Formula; Space group; Theory; Theoretical band gap [eV]
tungsten mononitride; Pnma, no. 62; r2SCAN; 0.0
LiKRbAs; P2₁/m, no. 11; HSE06; 1.3